1. C<sub>2</sub>Cs<sub>2</sub>O<sub>6</sub>Sr in R-3m, No. 166: r2SCAN shifted to the HSE06 gap direct optical absorption onset E<sub>onset</sub> at 1 μm⁻¹ 7.06 eV, calculated onset energy in excess of the band gap E<sub>g</sub> 0.93 eV, direct optical absorption onset E<sub>onset</sub> at 10 μm⁻¹ 7.73 eV, direct absorption coefficient at 589 nm 0.00 per μm, ideal solar cell efficiency for a 0.5 μm thick absorber with direct absorption only 0.0 %
2. CrCuHfS<sub>4</sub> in Imma, No. 74: r²SCAN pressure derivative of the band gap -27.8 meV/GPa, calculated band gap volume deformation potential 2.56 eV, calculated change in the smallest direct energy gap per unit volumetric strain 2.56 eV, d(log moment)/d(log volume) 0.44, bulk modulus B 92.2 GPa
3. Li<sub>7</sub>NbO<sub>6</sub> in R3, No. 146, Cl<sub>O</sub>, site 9b at 0.05 0.35 0.93: r2SCAN with HSE06 band edges (remark: further charges may be stable; The perfect crystal gains by a distortion that a defect or a carrier set off in another calculation, so it is probably unstable at 0 K, and these numbers are for the undistorted form) N<sub>unpaired</sub> (q = +1) 0.00, N<sub>unpaired</sub> (q = 0) 1
4. CuPt-ordered InAs<sub>0.5</sub>P<sub>0.5</sub>, v<sub>As</sub>, in the growth that favours it most: r2SCAN+rVV10 with HSE06 band edges E<sub>form</sub> at the VBM (q = +3) 1.76 eV, E<sub>form</sub> at the VBM (q = +2) 2.03 eV, E<sub>form</sub> at the VBM (q = +1) 1.48 eV, E<sub>form</sub> at the VBM (q = 0) 2.06 eV, E<sub>form</sub> at the VBM (q = -1) 2.68 eV, E<sub>form</sub> at the VBM (q = -2) 4.05 eV
5. Al<sub>4</sub>Cr<sub>3</sub>(101) surface in I4/mmm, No. 139, top layer half a layer of Cr, then Al and Cr: r²SCAN direction-averaged surface stress (tensile positive) 1.5 N/m
6. HNbTe<sub>2</sub> in R3m, No. 160: r2SCAN+rVV10 shifted to the HSE06 gap calculated onset energy in excess of the band gap E<sub>g</sub> 0.54 eV, direct optical absorption onset E<sub>onset</sub> at 10 μm⁻¹ 2.18 eV, direct absorption coefficient at 589 nm 5.2 per μm, ideal solar cell efficiency for a 0.5 μm thick absorber with direct absorption only 14.7 %
7. BiCs<sub>4</sub>Na<sub>2</sub>Sb in P-6m2, No. 187: r2SCAN+rVV10 shifted to the HSE06 gap calculated onset energy in excess of the band gap E<sub>g</sub> 0.32 eV, direct optical absorption onset E<sub>onset</sub> at 10 μm⁻¹ 1.74 eV, direct absorption coefficient at 589 nm 30 per μm, ideal solar cell efficiency for a 0.5 μm thick absorber with direct absorption only 21.2 %
8. FeMgO<sub>8</sub>P<sub>2</sub>Sr in P-1, No. 2, temperature: 300: HSE06 4-phonon scattering normalised by total scattering for heat-transporting modes at 300 K (phonon Boltzmann equation, HSE06 hybrid DFT) 32.1 %, thermal-conductivity-weighted median phonon mean free path at 300 K from HSE06 BTE calculations 2.2 nm
9. NaP<sub>2</sub>S<sub>6</sub>Sc in Fdd2, No. 43: r²SCAN interband spacing to the next-higher band at the electron band edge 0.15 eV, minimum energy spacing between the highest and second-highest valence bands near the band edge 0.00 eV, minimum eigenvalue of the hole effective-mass tensor 3.25 m0, m<sub>h</sub>* along the heaviest direction 5.77 m0, energy separation between the VBM and the opposite-spin valence band edge 0.00 eV, vertical energy spacing from the valence band edge to the next band below 0.19 eV
10. Ga<sub>10</sub>NiY<sub>3</sub> in Pmmm, No. 47: r²SCAN density of states at the Fermi level 0.22 per eV per atom
11. ordered In<sub>0.2</sub>Sc<sub>0.8</sub>N in I4/m, No. 87, +1.5% biaxial strain in the (001) plane, other dimensions held: optB88-vdW reciprocal of the direction-averaged inverse hole effective mass 0.446 m0
12. cubic ZrO<sub>2</sub>(111)/ilmenite-type CaSnO<sub>3</sub>(01-12): r2SCAN+rVV10 with HSE06 band edges barrier height for holes going from ZrO<sub>2</sub> to CaSnO<sub>3</sub> -0.18 eV, barrier height for electrons going from CaSnO<sub>3</sub> to ZrO<sub>2</sub> 0.02 eV
13. crystalline AlTa on amorphous HfO2 with 2 O/nm² between them: r²SCAN (remark: a learned potential made the glass; this method failed its lab check) effective work function 3.704 eV
14. Cu<sub>2</sub>Si<sub>2</sub>Yb in I4/mmm, No. 139: r2SCAN+SOC density of electronic states g(E) within roughly 0.2 eV on either side of the Fermi level 1.995 states/eV per atom
15. Co<sub>3</sub>Si in Fm-3m, No. 225: r²SCAN magnetization M 1.07 Bohr magnetons per atom
16. NVY<sub>2</sub>Zn in P4/mmm, No. 123: r²SCAN average Bader charge of Y 1.58 e, average Bader charge of V 0.37 e, average Bader charge of Zn -1.57 e, average Bader charge of N -1.95 e
17. CuHfInMg in P4mm, No. 99: r²SCAN magnitude of C<sub>Q</sub>(Hf) 834 MHz, highest zero-field quadrupole resonance frequency of the Hf nuclei 179 MHz, principal EFG component V<sub>zz</sub> at the Cu site 1.04 ×10²¹ V/m², quadrupole asymmetry parameter for copper 0.00, magnitude of C<sub>Q</sub>(Cu) 5.55 MHz, highest zero-field quadrupole resonance frequency of the Cu nuclei 2.77 MHz
18. As<sub>2</sub>Ca<sub>2</sub>CsRb in P4mm, No. 99: MS0 conduction-band effective mass 0.26 m0
19. Fm-3m BaS(100) on R-3 Y6WO12(01-12), fit 2: r2SCAN+rVV10 with HSE06 band edges barrier height for holes going from BaS to Y<sub>6</sub>WO<sub>12</sub> 1.42 eV, barrier height for electrons going from Y<sub>6</sub>WO<sub>12</sub> to BaS 0.0654 eV
20. Ba<sub>2</sub>InMg in Cmcm, No. 63: r²SCAN bulk modulus K 22 GPa
21. Ba<sub>2</sub>BiPaS<sub>6</sub> in C2/m, No. 12: HSE06 calculated VBM–CBM gap 2.68 eV
22. Cs2MgZnP2 in Ibam: r2SCAN+rVV10 heat of formation -0.67 eV/atom
23. Po<sub>2</sub>Te<sub>3</sub>(10-17) surface in R-3m, No. 166: r2SCAN+rVV10 surface energy σ 0.34 J/m^2
24. Sr6N2Te3 in I4/mmm, at 300 K: r2SCAN+rVV10 median mean free path Λ of thermal energy carriers 9.5 nm, median phonon group velocity (heat-carrying modes) 1.9 km s⁻¹, median lifetime of heat-carrying phonons 6.2 ps